RhIr2Te6 in C2/m, (100) surface, 10.0 Å film by r2SCAN meta-GGA => work function 4.83 eV